Calculated properties

## KBPO4F [Cc], 300 K
DFT (r2SCAN) results
100 × F_cubic/F_harmonic at classical thermal displacements: 13
Γ_4ph as a percentage of Γ_total for heat-carrying phonons: 16
coherences' conductivity κC as a percentage of total lattice thermal conductivity: 10

## Cu2GeTe4 [I-42m]
r2SCAN+rVV10 results
spectral position of the reflectivity minimum: 560 nm
reflectance at the dip: 19 %

## FrPdTe [C2/m]
r2SCAN+rVV10 results
reflectance at 450 nm: 23 %
reflectance at 550 nm: 15 %
reflectance at 633 nm: 23 %
reflectance at 650 nm: 25 %

## AgRuF5 [C2/c]
DFT (r2SCAN) results
D_calc: 4.70 g/cm^3

## V3W2Mo3 [Immm]
DFT (r2SCAN) results
mean atoms-in-molecules (AIM) charge on V: 0.70 e
mean atoms-in-molecules (AIM) charge on W: -0.31 e
mean atoms-in-molecules (AIM) charge on Mo: -0.49 e

## Sr3SnO(100)/NaI(100)
r2SCAN+rVV10 results
shortest interatomic distance across the interface: 3.22 Å
dipole-induced potential shift at the interface: 0.14 eV

## CuMnBr6 [C2/m]
r2SCAN + spin-orbit coupling results
μ₀M_spin: 0.11 T

## Sc3Sn [P63/mmc]
DFT (r2SCAN) results
average volume per atom: 22.8 Å³ per atom

## La7Ge3 [P63mc]
DFT (r2SCAN) results
mean atoms-in-molecules (AIM) charge on La: 0.85 e
mean atoms-in-molecules (AIM) charge on Ge: -1.96 e

## Ti2Ir3Zn [P4/mmm]
DFT (r2SCAN) results
nearest-neighbour bond length d(Ti–Ir): 2.61 Å
nearest-neighbour bond length d(Ir–Zn): 2.66 Å

## La4CmN5 [I4]
DFT (r2SCAN) results
electron effective mass mn* (density of states): 0.34 m_e
conduction band effective density of states Nc at room temperature: 4.9e+18 cm⁻³
ΔE to next CB (same spin): 1.09 eV
hole eff. mass: 0.69 m_e
hole density-of-states effective mass: 1.9 m_e
effective density of states in the valence band at room temperature: 6.6e+19 cm⁻³

## SiO2 [P21/c]
HSE06+BSE results
ground-state direct-exciton binding energy: 1.255 eV
n at 589 nm including e–h interaction: 1.551
expt.: SiO2 (quartz, P3121): refractive index = 1.5418 (at 656.3 nm, 293 K); SiO2 (α-quartz, P3121): exciton binding energy = 0.6 eV (single crystal, approximate, absorption edge minus first exciton peak)

## La4SbPSe2 [P2/m]
r2SCAN+rVV10 results
mean Bader basin volume V_Bader of La: 23.5 Å³
mean Bader basin volume V_Bader of Sb: 40.9 Å³
mean Bader basin volume V_Bader of P: 33.8 Å³
mean Bader basin volume V_Bader of Se: 34.4 Å³

## C3H4BrCdN3S [P21/c]
r2SCAN+rVV10 results
nearest-neighbour bond length d(C–H): 1.08 Å
nearest-neighbour bond length d(C–N): 1.31 Å
nearest-neighbour bond length d(C–S): 1.72 Å
nearest-neighbour bond length d(Cd–N): 2.27 Å
nearest-neighbour bond length d(Cd–Br): 2.59 Å

## Zr2PtSi2 [C2/m]
DFT (r2SCAN) results
electronic DOS at the Fermi energy: 0.46 per eV per atom

## AgBi2S3Cl [P21/m], conduction-band electrons
r2SCAN + spin-orbit coupling results
remark: The undoped crystal's own electrons and holes change the coefficient by 10 μV/K or more up to 10¹⁹ per cm³ at 900 K, and the second set's often at heavier doping and lower temperature too. Those values hang on the gap, and on giving electrons and holes the same relaxation time. r2SCAN usually makes a gap too narrow. HSE06 gives these bands a gap of 1.16 eV
maximum S²σ/τ at room temperature: 4.7 ×10¹⁰ W/(m K² s)
maximum S²σ/τ at 600 K: 12 ×10¹⁰ W/(m K² s)
maximum S²σ/τ at 900 K: 19 ×10¹⁰ W/(m K² s)

## InGa2 [Cmmm]
DFT (r2SCAN) results
reflectance at 450 nm: 91 %
reflectance at 550 nm: 91 %
reflectance at 633 nm: 90 %
reflectance at 650 nm: 90 %

## C22H12Cl2 [P21/c]
r2SCAN+rVV10 results
nearest-neighbour bond length d(C–H): 1.08 Å
dNN(C–C): 1.36 Å
nearest-neighbour bond length d(C–Cl): 1.73 Å

## zinc-blende CuBr(2 1 1) slab
r2SCAN+rVV10 results
E_surf: 0.25 J m-2

## CaY2Pd3Al3 [Amm2]
DFT (r2SCAN) results
Drude plasma energy ħΩ_p: 3.96 eV
rms band velocity at the Fermi level: 4.51 ×10⁵ m/s
resistivity–mean free path product (ρλ): 15.2 ×10⁻¹⁶ Ω m²
ωp,min: 3.03 eV
largest principal plasma frequency: 5.30 eV
resistivity × MFP along the best axis: 8.75 ×10⁻¹⁶ Ω m²

## C14H16N2O2S [P-1]
r2SCAN+rVV10 results
Pugh's ratio B/G: 1.79
vl: 4.07 km/s
transverse sound velocity: 2.30 km/s
mean sound velocity vm: 2.56 km/s
Debye temperature: 367 K
theoretical minimum κL: 1.1 W/m-K

## NbPd4 [I4/m], ε_biax = -1% in the (001) plane
hybrid DFT (HSE06) results
minimum optical phonon frequency ω_min at the Γ point (imaginary modes negative): 128.3 cm-1

## ThZrSe6 [Pm]
r2SCAN+rVV10 results
magnetic moment: 0.00 Bohr magnetons per atom

## La6CrGe2S14 [P1]
r2SCAN shifted to the HSE06 gap results
refractive index n at 33° from [100] (λ = 589 nm): 2.58
index of refraction at 589 nm for light polarized 27° from the c-axis: 2.62
index of refraction at 57° to the b-axis for a wavelength of 589 nm: 2.70